r2SCAN+rVV10 predicts that Ag1 Hf2 Se4 (Fd-3m) has a unit cell volume of 1362 Å³ and a number of atoms in the cell of 56.
r2SCAN+rVV10 predicts that Fr4TlCl5 (I4) has a unit cell volume of 829.4 Å³ and a number of atoms in the cell of 20.
GGA-PBEsol predicts that Br6 I1 Tl1 (P-1) has a unit cell volume of 283.8 Å³ and a number of formula units Z of 1.
HSE gives F5 K2 Mn1 (P4/mmm) (remark: not the ground state) a unit cell volume of 142.4 Å³, a number of atoms in the cell of 8 and a volume per atom of 17.79 Å³.
GGA-PBEsol predicts that C1 Ge2 La2 Mn2 (C2/m) has a unit cell volume of 252.2 Å³ and a number of formula units Z of 2.
r2SCAN+D3(BJ) gives AgGaP2Se5S (P1) a unit cell volume (10 atoms) of 231.1 Å³.
r2SCAN+D4 gives rock salt LaSb a unit cell volume (Z = 4) of 280.0 Å³.
GGA-PBE predicts that Co1 Mn1 Ni4 Pt2 (Pmm2) has a unit cell volume (Z = 1) of 100.2 Å³ and a volume per atom of 12.52 Å³.
MACE-MPA-0 (machine-learned potential) predicts that Al1 B1 Sb2 (P-4m2) has a unit cell volume (4 atoms) of 95.06 Å³.
r²SCAN predicts that Al2 Nb1 Ti3 (P-3m1) has a unit cell volume (6 atoms) of 99.66 Å³ and a volume per atom of 16.61 Å³.
DFT-LDA predicts that SiGe5N8 (Pm) has a unit cell volume of 162.4 Å³, a number of formula units Z of 1 and a volume per atom of 11.60 Å³.
GGA-PBEsol predicts that hexagonal delafossite CuScO2 has a unit cell volume of 100.9 Å³, a number of formula units Z of 2 and a volume per atom of 12.61 Å³.
SevenNet-l3i5 (machine-learned potential) predicts that Cs1 O9 W3 (P6/mmm) has a unit cell volume of 191.6 Å³ and a number of formula units Z of 1.
r2SCAN+U gives O12 Pu1 Rb2 U3 (R-3m) a unit cell volume (hexagonal axes, Z = 3) of 1067 Å³.
r²SCAN gives Cl3 Rb1 Sn1 (R3m) a unit cell volume (hexagonal axes) of 529.4 Å³ and a number of formula units Z of 3.
PET-OMAD-S (machine-learned potential) predicts that S1 Ti2 (P6_3/mmc) has a unit cell volume (6 atoms) of 92.92 Å³.